| Crystal | Symmetry | Functional | Result |
|---|---|---|---|
| V5MoRu4 | P4/mmm | DFT (r2SCAN) | shear elastic modulus 103 GPa; modulus of elasticity in tension 272 GPa; Poisson's ratio σ 0.32; ρ_calc 9.23 g cm⁻³; bulk modulus 251 GPa; A_U 0.02 |
| Sr2BiOsO6 | C2/m | DFT (r2SCAN) | d_NN(Os–O) 1.97 Å; d_NN(Bi–O) 2.31 Å; d_NN(Sr–O) 2.51 Å |